Simulation summary

* monoclinic BaZn2As2O8 in P21/c, Cr replacing Zn (Cr_Zn), Wyckoff site 4e at 0.08, 0.69, 0.06, growth conditions giving the lowest defect formation energy: r2SCAN with HSE06 band edges (remark: further charges may be stable) E_form (E_F at midgap) 1.36 eV